Computed values

Sr2CaRh4Sn3 (P-4m2)
functional: r2SCAN
plasma frequency: 2.93 eV
√⟨v_F²⟩: 4.02 ×10⁵ m/s
resistivity–mean free path product (ρλ): 23.7 ×10⁻¹⁶ Ω m²
smallest intraband plasma frequency: 2.75 eV
ωp,max: 3.01 eV
best-axis ρλ: 21.8 ×10⁻¹⁶ Ω m²

Cu3SbF12 (Im-3m)
functional: r2SCAN
magnitude of the spin contribution to the copper magnetic moment in the presence of SOC: 0.87 Bohr magnetons

AlxGa1−xAs (x = 0.125)/InxGa1−xP (x = 0.5) heterostructure on GaAs(110)
functional: HSE06 with spin–orbit coupling
electron barrier from Al0.125Ga0.875As into In0.5Ga0.5P: 0.106 eV
hole barrier from Al0.125Ga0.875As into In0.5Ga0.5P: 0.399 eV
theoretical energy gap of Al0.125Ga0.875As: 1.441 eV
theoretical energy gap of In0.5Ga0.5P: 1.945 eV

(3 1 0) La2CrO6 surface (C2/c), O termination above 4 O, from the bulk band edges
functional: r2SCAN
valence band maximum below the vacuum level: 6.76 eV

ScCo5 (F-43m)
functional: r2SCAN
ε1 at 633 nm: -8.5
imaginary part of the dielectric function at 633 nm: 25

HfFeCoB2 (I-4m2)
functional: r2SCAN
mean Bader charge on hafnium atoms: 1.83 e
mean Bader charge on iron atoms: 0.23 e
mean Bader charge on cobalt atoms: -0.20 e
mean Bader charge on boron atoms: -0.93 e

TlInF6 (P-31c)
functional: r2SCAN
CBM effective mass: 0.50 mₑ

Y6AsO12 (R-3)
functional: r2SCAN
mean force-constant self-term for Y: 188 N/m
mean force-constant self-term for As: 404 N/m
mean force-constant self-term for O: 170 N/m

Ba2Ag2TeSF2 (P4mm)
functional: r2SCAN with spin–orbit coupling
Seebeck coefficient Sa of the undoped material at 900 K: -208 μV K⁻¹
Sc (undoped, 900 K): -1031 μV K⁻¹

Ca3Cr2Si4O14 (C2/c)
functional: r2SCAN+U
incompressibility: 113 GPa

MoSn2S4Se2 (C2/m)
functional: rev-vdW-DF2
formation energy: -0.44 eV atom⁻¹

Sr5Mg4Al (P4/mmm)
functional: r2SCAN
Fermi-level DOS projected onto Sr 4d orbitals (per eV per Sr atom): 0.91
Fermi-level DOS projected onto Al 3p orbitals (per eV per Al atom): 0.85

Sr2MnSnO6 (I4/m), -1.2% biaxial strain in the (001) plane
functional: PBEsol
frequency of the lowest Γ-point optical mode (negative values denote imaginary frequencies): 82.84 cm^-1

tetragonal Sn(110) on wurtz-stannite Cu2MgSiS4(010)
functional: r2SCAN+rVV10 with HSE06 band edges
remark: this method failed a lab check: a barrier's change between two metals on one substrate
n-type SBH: 1.74 eV
p-type SBH: 1.37 eV

Bi2RuO6 (P42/mnm)
functional: r2SCAN
remark: without LO-TO splitting
highest phonon wavenumber at q = 0 (without LO–TO splitting): 623 cm^-1

RaLuF5 (C2/c)
functional: r2SCAN shifted to the HSE06 gap
index of refraction at 589 nm along a principal axis tilted 28° from a: 1.57
principal refractive index at 589 nm (axis inclined 30° to c): 1.58
n (E ∥ b, λ = 589 nm): 1.58

Li2O (Pnma), +3% biaxial strain in the (100) plane
functional: AM05
hole eff. mass (directional harmonic avg.): 1.536 mₑ

(10-10) NaCaAlF6 surface (P321), F termination above F, F and Ca, from the bulk band edges
functional: r2SCAN
CBM depth below vacuum: 1.69 eV

tetragonal rutile SnO2, Se incorporated on the O sublattice (SeO)
functional: r2SCAN with HSE06 band edges
zero-phonon energy for hole capture at a centre of charge 0: 1.48 eV
Franck–Condon shift for hole capture at charge 0: 0.63 eV
avg. phonon energy (h⁺ capture at q = 0): 49 meV
HR factor S, lower limit (h⁺ capture, charge state 0): 13.0
classical barrier for nonradiative hole capture in charge state 0: 0.29 eV
peak emission energy Eem for hole capture at charge 0 (if radiative): 0.85 eV

Sr3EuRhO6 (R-3c), at 600 K
functional: r2SCAN
median mean free path Λ of thermal energy carriers: 11 nm
median vg of heat-carrying phonons: 2.8 km s⁻¹
κ-weighted median phonon relaxation time: 3.5 ps

Sr5Ru2N7 (P-1)
functional: HSE06
theoretical Eg: 1.38 eV

Ti4V(PO4)6 (R-3)
functional: r2SCAN+U shifted to the HSE06 gap
refractive index at 589 nm (E ⊥ c): 1.92
n (E ∥ c, λ = 589 nm): 2.09

Li2VO2F2 (Cm)
functional: r2SCAN+U
mean atomic volume: 9.8 Å3/atom

ordered Sc3AsTe0.5S1.5 (C2/m)
functional: r2SCAN
46 component of the elastic stiffness tensor in Voigt notation: -10.4 GPa